Simulation summary

A neutral Hf vacancy (V$_\text{Hf}$) in cubic Cr$_{4}$MoHf in F$\bar{4}$3m (24-atom simulation cell) was studied in r²SCAN, where its density of states within about 0.4 eV of the Fermi level equals 0.744 states/eV per atom. Within LDA, rhombohedral zirconium trialuminide (ZrAl$_{3}$) in R$\bar{3}$m is found to have a density of states within about 0.4 eV of the Fermi level of 0.409 states/eV per atom. Within r2SCAN+SOC, In substituting for Ge (site 3 of 3) in Y2Pt3AlGe4 in P-4m2 (1 in 16) (remark: doubtful) is found to have a density of states within about 0.4 eV of the Fermi level of 0.296 states/eV per atom. BaSrMg4Ag6 in P6/mmm (+4.5% biaxial strain in the (10-10) plane, other dimensions held) was studied in HSE06, where its density of states within about 0.4 eV of the Fermi level equals 0.408 states/eV per atom. Ti2MoRuN2 in Imm2 was studied in LDA, where its density of states within about 0.4 eV of the Fermi level equals 0.633 states/eV per atom. Within HSEsol, substitutional B on the N site (B$_\text{N}$) (next to 3 Mo and 3 Zr) in orthorhombic MoZrN$_{2}$ in Pnma (1-in-16 replacement) is found to have a density of states within about 0.4 eV of the Fermi level of 0.192 states/eV per atom. Within r²SCAN, tetragonal Mn$_{2}$LaSr$_{2}$O$_{7}$ in I4mm (nonmagnetic calculation) is found to have a density of states within about 0.4 eV of the Fermi level of 0.806 states/eV per atom and an energy relative to the ferromagnetic start of 1972 meV per Mn atom. Within PBEsol, n = 3 Ruddlesden-Popper Pb$_{3}$Ba$_{4}$O$_{10}$ is found to have a density of states within about 0.4 eV of the Fermi level of 0.482 states/eV per atom, a shear modulus (Hill average) of 56.99 GPa, a Young's modulus (Hill average) of 145.1 GPa, an elastic constant C11 of 201.9 GPa, an elastic constant C12 of 50.01 GPa and an elastic constant C13 of 62.32 GPa. Within PBEsol, Sc2Mn2RuSn in C2/m is found to have a density of states within about 0.4 eV of the Fermi level of 1.073 states/eV per atom, a spin polarisation near the Fermi level of -61.85 %, a highest zone-centre vibration of the computed cell of 269.2 cm⁻¹, a largest spin moment on one atom of 2.221 μB and an energy of mixing from Sc2Ru3Sn and Sc2Mn3Sn in the P-3m1 structure of -12.27 meV/atom. Neutral antisite Zn on the Ti sublattice (Zn$_\text{Ti}$) (site 3 of 3) in tetragonal ZnRu$_{4}$Ti$_{5}$ in P4/mmm (40-atom simulation cell) was studied in PBEsol, where its density of states within about 0.4 eV of the Fermi level equals 0.402 states/eV per atom. Within rVV10, triclinic C$_{28}$H$_{15}$N$_{5}$ in P$\bar{1}$ is found to have a density of states within about 0.4 eV of the Fermi level of 0.103 states/eV per atom. Within r²SCAN, BaPt2Au3 in P6/mmm is found to have a density of states within about 0.4 eV of the Fermi level of 0.401 states/eV per atom. Within PBEsol, hexagonal Ag$_{7}$Au$_{4}$ in P$\bar{6}$m2 is found to have a density of states within about 0.4 eV of the Fermi level of 0.285 states/eV per atom. A neutral S vacancy (Vac$_\text{S}$) (next to 2 Mo and 1 V) in a sheet of VMoS$_{4}$ (36-atom simulation cell) was studied in LDA, where its density of states within about 0.4 eV of the Fermi level equals 0.439 states/eV per atom. Within PBEsol, substitutional Br on the O site (Br$_\text{O}$) (1-fold site) in orthorhombic copper(II) selenate (CuSeO$_{4}$) in Pnma (1-in-32 replacement) (remark: doubtful) is found to have a density of states within about 0.4 eV of the Fermi level of 0.213 states/eV per atom, a spin polarisation near the Fermi level of -27.26 %, a net spin moment of the cell of 2.946 μB and a largest spin moment on one atom of 0.548 μB. tetragonal GaCoZr$_{4}$ in P4/mcc was studied in LDA, where its density of states within about 0.4 eV of the Fermi level equals 1.290 states/eV per atom. Within PBEsol, orthorhombic VW$_{3}$Se$_{4}$Te$_{4}$ in Pmm2 is found to have a density of states within about 0.4 eV of the Fermi level of 0.327 states/eV per atom. Within r²SCAN, substitutional Ga on the Zn site (Ga$_\text{Zn}$) (site 1 of 2) in tetragonal Zn$_{3}$AgTi$_{12}$ in P4/mmm (1-in-6 replacement) is found to have a density of states within about 0.4 eV of the Fermi level of 1.205 states/eV per atom. Within HSE06, hcp aluminum is found to have a density of states within about 0.4 eV of the Fermi level of 0.367 states/eV per atom. CaHf2Ir2 in Fmmm was studied in r2SCAN+SOC, where its density of states within about 0.4 eV of the Fermi level equals 0.563 states/eV per atom. rhombohedral V$_{15}$ScTa$_{8}$ in R$\bar{3}$m was studied in AM05, where its density of states within about 0.4 eV of the Fermi level equals 1.339 states/eV per atom. cubic In$_{2}$Y$_{6}$NO in Fm$\bar{3}$m was studied in LDA, where its density of states within about 0.4 eV of the Fermi level equals 0.468 states/eV per atom. hcp Au in P63/mmc was studied in r²SCAN (remark: doubtful), where its density of states within about 0.4 eV of the Fermi level equals 0.301 states/eV per atom. tetragonal NaPoSeS in I$\bar{4}$m2 (superlattice with a 1 + 1 repeat) was studied in r²SCAN (remark: doubtful), where its density of states within about 0.4 eV of the Fermi level equals 0.247 states/eV per atom. Within mTASK, Au substituting for Cu in SrCuGe in P213 (1 in 8) (remark: doubtful: the average over energy may be far from the value at the Fermi level itself, and can even change the other way) is found to have a density of states within about 0.4 eV of the Fermi level of 0.397 states/eV per atom. Substitutional Zn on the Au site (Zn$_\text{Au}$) in cubic AuCo$_{4}$Sc in F$\bar{4}$3m (1-in-4 replacement) was studied in r²SCAN, where its density of states within about 0.4 eV of the Fermi level equals 0.886 states/eV per atom, its spin polarisation near the Fermi level equals -59.94 %, its net spin moment of the cell equals 24.42 μB and its largest spin moment on one atom equals 1.760 μB. rhombohedral BiY$_{6}$O$_{12}$ in R$\bar{3}$ was studied in vdW-DF-cx, where its density of states within about 0.4 eV of the Fermi level equals 0.591 states/eV per atom. ZrIrNi in P21/m was studied in HSE06, where its density of states within about 0.4 eV of the Fermi level equals 0.549 states/eV per atom. monoclinic PdTcO$_{4}$ in P2$_{1}$/c was studied in TASK, where its density of states within about 0.4 eV of the Fermi level equals 0.478 states/eV per atom. Substitutional Re on the Mn site (Re$_\text{Mn}$) (8-fold site) in tetragonal Al$_{4}$Mn$_{3}$ in I4/mmm (1-in-15 replacement) was studied in r2SCAN+rVV10, where its density of states within about 0.4 eV of the Fermi level equals 0.482 states/eV per atom, its spin polarisation near the Fermi level equals -23.34 %, its net spin moment of the cell equals 42.74 μB and its largest spin moment on one atom equals 3.492 μB. Within r²SCAN, a neutral Nb vacancy (V$_\text{Nb}$) in rhombohedral NbTi$_{4}$CN$_{4}$ in R3m (40-atom simulation cell) is found to have a density of states within about 0.4 eV of the Fermi level of 0.335 states/eV per atom. Within mBEEF, orthorhombic Mo$_{2}$TiWTe$_{8}$ in Pmm2 (external pressure of 0.5 GPa) is found to have a density of states within about 0.4 eV of the Fermi level of 0.452 states/eV per atom.